VASP (PBEsol with hybrid band edges) run on aluminum-doped 4H-SiC with a doping concentration of 10^19 cm⁻³, annealed at 1250 °C after growth at 1600 °C, an anion share of 0.9 and a hydrogen pressure of 10^−4 bar (remark: hydrogen from H2 or its compound with the anion, whichever gives it the lower chemical potential) finished: log10 of the hole concentration in cm⁻³ = 16.63, compensating charge density (log10 of the value in cm⁻³) = 15.59, decimal logarithm of the solubility in atoms per cubic centimetre = 19.44, dopant supersaturation = -0.280 eV
Our DFT code (r2SCAN) run on Si grown at 650 °C and doped with Ga to 10^20 cm⁻³ finished: log10 of the hole concentration in cm⁻³ = 20.00, decimal logarithm of the solubility in atoms per cubic centimetre = 19.54, dopant supersaturation = 0.178 eV
VASP (PBEsol with hybrid band edges) run on Nb-doped MoTe2 (10^18.5 cm⁻³) grown at 650 °C with an anion share of 0.3 finished: log10 of the hole concentration in cm⁻³ = 18.11, dopant supersaturation = -0.779 eV
Our DFT code (r2SCAN) run on aluminum-doped 4H-SiC with a doping concentration of 10^17.5 cm⁻³, annealed at 1200 °C after growth at 1800 °C, an anion share of 0.5 and a hydrogen pressure of 10^−1 bar (remark: hydrogen from H2 or its compound with the anion, whichever gives it the lower chemical potential) finished: log10 of the hole concentration in cm⁻³ = 17.09, acceptor level E_A = 0.160 eV, compensating charge density (log10 of the value in cm⁻³) = 12.59, decimal logarithm of the solubility in atoms per cubic centimetre = 20.21, dopant supersaturation = -1.74 eV
VASP (PBEsol with hybrid band edges) run on GaAs with 5% GaP, doped with 10^17.9 cm⁻³ Ge, grown at 1000 °C with anion share 0.7 finished: log10 of the hole concentration in cm⁻³ = 16.77, acceptor level E_A = 0.0406 eV, dopant supersaturation = -0.643 eV
Our DFT code (r2SCAN) run on Be-doped BP (10^18.5 cm⁻³) grown at 1100 °C with an anion share of 1 finished: log10 of the hole concentration in cm⁻³ = 18.27, compensating charge density (log10 of the value in cm⁻³) = 14.18, decimal logarithm of the solubility in atoms per cubic centimetre = 18.22, dopant supersaturation = 0.0939 eV
HSE06 (33% exact exchange in cubic BN) defect energies in mass action run on Si-doped BP (10^19.9 cm⁻³) grown at 1100 °C with an anion share of 0 finished: log10 of the hole concentration in cm⁻³ = 19.55, decimal logarithm of the solubility in atoms per cubic centimetre = 18.98, dopant supersaturation = 0.394 eV
Our DFT code (r2SCAN) run on Na-doped SnO (10^19.7 cm⁻³) grown at 700 °C with an anion share of 1 finished: log10 of the hole concentration in cm⁻³ = 19.72, compensating charge density (log10 of the value in cm⁻³) = 14.29, decimal logarithm of the solubility in atoms per cubic centimetre = 20.13, dopant supersaturation = -0.140 eV
HSE (33% exact exchange) defect energies in mass action run on Zn-doped CuI (10^15.1 cm⁻³) grown at 350 °C with an anion share of 1 finished: log10 of the hole concentration in cm⁻³ = 20.75
VASP (PBEsol with hybrid band edges) run on Mg-doped GaSb (10^17.9 cm⁻³) grown at 700 °C with an anion share of 0.5 finished: log10 of the hole concentration in cm⁻³ = 18.57, acceptor level E_A = 0.0102 eV, dopant supersaturation = -0.441 eV
Our DFT code (r2SCAN) run on ZnTe (Li doping 10^20.4/cm³, Al doping 10^20.2/cm³, growth temp. 1000°C, anion share 0.95) finished: log10 of the hole concentration in cm⁻³ = 20.03, acceptor level E_A = 0.0447 eV, decimal logarithm of the solubility in atoms per cubic centimetre = 20.83, dopant supersaturation = -0.184 eV
HSE06 defect energies in mass-action equilibrium run on CuScO2, doped with 10^18.1 cm⁻³ Ca, grown at 650 °C with anion share 0.2 and copper share 0.5 and 10^−1.5 bar of hydrogen, annealed at 600 °C (remark: hydrogen from H2 or its compound with the anion, whichever gives it the lower chemical potential) finished: log10 of the hole concentration in cm⁻³ = 17.28
Our DFT code (r2SCAN) run on SnSe–SnS mixed crystal with 35% SnS and Na impurities at a density of 10^19.9 cm⁻³ (growth conditions: 700 °C, anion share 1) finished: log10 of the hole concentration in cm⁻³ = 20.44, decimal logarithm of the solubility in atoms per cubic centimetre = 20.69, dopant supersaturation = -0.259 eV
Our DFT code (r2SCAN) run on zinc-doped GaP with a dopant concentration of 10^16.95 cm⁻³, annealed at 550 °C after growth at 845 °C, an anion share of 0.75 and a hydrogen partial pressure of 10^0 bar finished: log10 of the hole concentration in cm⁻³ = 16.93, acceptor level E_A = 0.0431 eV, dopant supersaturation = -1.19 eV
VASP (PBEsol with hybrid band edges) run on GaAs with 8% GaSb, doped with 10^16.1 cm⁻³ Zn, grown at 500 °C with anion share 0.2 and 10^−1 bar of hydrogen, annealed at 400 °C finished: log10 of the hole concentration in cm⁻³ = 16.10, acceptor level E_A = 0.0214 eV, dopant supersaturation = -0.789 eV
HSE (25% exact exchange in Si, 33% in Ge) defect energies in mass action run on Si grown at 1150 °C and doped with B to 10^18.6 cm⁻³ finished: log10 of the hole concentration in cm⁻³ = 18.60, decimal logarithm of the solubility in atoms per cubic centimetre = 19.59, dopant supersaturation = -0.374 eV
VASP (PBEsol with hybrid band edges) run on GaAs, doped with 10^18.05 cm⁻³ Zn, grown at 800 °C with anion share 0.7 finished: log10 of the hole concentration in cm⁻³ = 17.99, decimal logarithm of the solubility in atoms per cubic centimetre = 20.16, dopant supersaturation = -0.907 eV
HSE (33% exact exchange) defect energies in mass action run on InP, doped with 10^16.5 cm⁻³ Be, grown at 1000 °C with anion share 0.93 finished: log10 of the hole concentration in cm⁻³ = 16.49, compensating charge density (log10 of the value in cm⁻³) = 14.69, dopant supersaturation = -0.157 eV
Our DFT code (r2SCAN) run on Cd-doped InSe (10^17.95 cm⁻³) grown at 650 °C with an anion share of 1 finished: log10 of the hole concentration in cm⁻³ = 17.74, decimal logarithm of the solubility in atoms per cubic centimetre = 17.59, dopant supersaturation = 0.0846 eV
HSE (33% exact exchange) defect energies in mass action run on Tl-doped SnS (10^19.7 cm⁻³) grown at 700 °C with an anion share of 0.9 finished: log10 of the hole concentration in cm⁻³ = 19.86, compensating charge density (log10 of the value in cm⁻³) = 16.72, decimal logarithm of the solubility in atoms per cubic centimetre = 20.22, dopant supersaturation = -0.193 eV
VASP (PBEsol with hybrid band edges) run on GaAs, doped with 10^17.3 cm⁻³ C, grown at 600 °C with anion share 0 finished: log10 of the hole concentration in cm⁻³ = 17.27, acceptor level E_A = 0.0205 eV, compensating charge density (log10 of the value in cm⁻³) = 12.57, dopant supersaturation = 0.946 eV
HSE06 defect energies in mass action run on Nb-doped WSe2 (10^20.51 cm⁻³) grown at 1100 °C with an anion share of 0.55 finished: log10 of the hole concentration in cm⁻³ = 20.51, decimal logarithm of the solubility in atoms per cubic centimetre = 21.03, dopant supersaturation = -0.347 eV
Our DFT code (r2SCAN) run on WS2, doped with 10^20.5 cm⁻³ Ta, grown at 950 °C with anion share 0.3 and 10^−3.5 bar of hydrogen, annealed at 425 °C (remark: hydrogen from H2 or its compound with the anion, whichever gives it the lower chemical potential) finished: log10 of the hole concentration in cm⁻³ = 20.50, dopant supersaturation = -0.152 eV
VASP (PBEsol) run on GaP with 45% InP, doped with 10^17 cm⁻³ Mg, grown at 1000 °C with anion share 0.5 and 10^−1 bar of hydrogen, annealed at 475 °C finished: log10 of the hole concentration in cm⁻³ = 16.98, decimal logarithm of the solubility in atoms per cubic centimetre = 19.46, dopant supersaturation = -0.732 eV
HSE (33% exact exchange) defect energies with mass action run on zinc-doped CuInSe2 containing 30 mol% CuGaSe2, with a dopant concentration of 10^20.4 cm⁻³, grown at 900 °C with anion and copper shares of 1 and 1 respectively finished: log10 of the hole concentration in cm⁻³ = 19.94, decimal logarithm of the solubility in atoms per cubic centimetre = 21.01, dopant supersaturation = -0.147 eV
VASP (PBEsol with hybrid band edges) run on zinc-doped GaSb with a dopant concentration of 10^19.9 cm⁻³, annealed at 400 °C after growth at 700 °C, an anion share of 0.65 and a hydrogen partial pressure of 10^−1 bar finished: log10 of the hole concentration in cm⁻³ = 19.90, acceptor level E_A = 0.0107 eV, decimal logarithm of the solubility in atoms per cubic centimetre = 20.38, dopant supersaturation = -0.277 eV
VASP (PBEsol with hybrid band edges) run on Si with 5% Ge, doped with 10^19.23 cm⁻³ B, grown at 900 °C finished: log10 of the hole concentration in cm⁻³ = 19.23, dopant supersaturation = -0.0547 eV
VASP (PBEsol with hybrid band edges) run on MoS2, doped with 10^17.85 cm⁻³ P, grown at 680 °C with anion share 0.75 and 10^0 bar of hydrogen (remark: hydrogen from H2 or its compound with the anion, whichever gives it the lower chemical potential) finished: log10 of the hole concentration in cm⁻³ = 16.31, compensating charge density (log10 of the value in cm⁻³) = 12.76, decimal logarithm of the solubility in atoms per cubic centimetre = 16.78, dopant supersaturation = 0.311 eV
Our DFT code (r2SCAN) run on GaP–GaAs mixed crystal with 28% GaAs and Be impurities at a density of 10^17 cm⁻³ (growth conditions: 900 °C, anion share 0) finished: log10 of the hole concentration in cm⁻³ = 16.98, acceptor level E_A = 0.0339 eV, dopant supersaturation = -0.963 eV
VASP (PBEsol) run on GaAs, doped with 10^17.44 cm⁻³ Zn, grown at 600 °C with anion share 0.7 and 10^−4 bar of hydrogen, annealed at 600 °C finished: log10 of the hole concentration in cm⁻³ = 17.40, acceptor level E_A = 0.0212 eV, compensating charge density (log10 of the value in cm⁻³) = 12.97, dopant supersaturation = -1.03 eV
VASP (PBEsol with hybrid band edges) run on Mg-doped AlAs (10^19 cm⁻³) grown at 400 °C with an anion share of 0.3 finished: log10 of the hole concentration in cm⁻³ = 14.02, decimal logarithm of the solubility in atoms per cubic centimetre = 15.11, dopant supersaturation = 0.376 eV
VASP (PBEsol with hybrid band edges) run on GaSe, doped with 10^17.6 cm⁻³ Zn and 10^20.5 cm⁻³ Te, grown at 900 °C with anion share 1 finished: log10 of the hole concentration in cm⁻³ = 15.45, dopant supersaturation = -0.208 eV